DFT results

TaWTi2 (F-43m), on the lattice of TaWMo2 by DFT-PBEsol → average nearest-neighbor distance 2.744 Å, ⟨d$_{NN}$⟩ (Ti site, 8-fold coordination) 2.744 Å
L12 TiPd$_{3}$ (Pm$\bar{3}$m), at the lattice parameters of TiZn$_{3}$ by DFT-PBEsol → average nearest-neighbor distance 2.727 Å, ⟨d$_{NN}$⟩ (Pd site, 12-fold coordination) 2.727 Å
Ru$_{3}$Mo (P4/mmm), at the lattice parameters of W$_{3}$Mo by DFT-PBEsol → average nearest-neighbor distance 2.726 Å, ⟨d$_{NN}$⟩ (Ru site, 8-fold coordination) 2.726 Å
rock-salt strontium monoselenide (Fm$\bar{3}$m), shear strain of +2.25% between the [001] and [110] directions by DFT-PBEsol → average nearest-neighbor distance 3.098 Å, shortest bond length from Sr to its first coordination sphere 3.098 Å, maximum first-shell bond length around strontium 3.098 Å
B20 ruthenium monosilicide(001) surface, film 7.1 angstroms in thickness by DFT-PBE → average nearest-neighbor distance 2.433 Å, separation of the film's two opposite outermost atomic planes 5.495 Å, smallest interatomic separation 2.424 Å
TaNbN$_{2}$ (Pmma), [010] axis strained by +1%, remaining dimensions unchanged by DFT (r2SCAN) → average nearest-neighbor distance 2.212 Å, shortest bond length from Ta to its first coordination sphere 2.207 Å, maximum first-shell bond length around tantalum 2.224 Å
LaAl (Cmcm), on the lattice of LaGa by DFT-PBEsol → average nearest-neighbor distance 2.882 Å, ⟨d$_{NN}$⟩ (Al site, 2-fold coordination) 2.564 Å
InGaBP3 (Imm2), on the lattice of InGaBAs3 by DFT (r2SCAN) → average nearest-neighbor distance 2.343 Å, d$_{avg}$ (P site to first-shell neighbours) 2.371 Å
Zn$_{2}$STe (R3m), [0001] axis strained by -1.5%, remaining dimensions unchanged by DFT-PBEsol → average nearest-neighbor distance 2.385 Å, shortest bond length from Zn to its first coordination sphere 2.291 Å, maximum first-shell bond length around zinc 2.603 Å
C54 TiGe2 (Fddd), (100) surface, 5.0 Å film by DFT-PBEsol → average nearest-neighbor distance 2.512 Å, separation of the film's two opposite outermost atomic planes 3.458 Å, smallest interatomic separation 2.464 Å
copper, (111) surface slab, t ≈ 10 Å, outermost Cu atoms replaced with Au by DFT-PBEsol → average nearest-neighbor distance 2.514 Å, distance between the outermost atomic planes 8.943 Å, d$_{NN}$ between a substituted site and the rest of the film 2.831 Å
VCoAg(100) surface (Imm2), film 6.0 angstroms in thickness by DFT-PBE (remark: doubtful) → average nearest-neighbor distance 2.343 Å, separation of the film's two opposite outermost atomic planes 5.095 Å, smallest interatomic separation 2.221 Å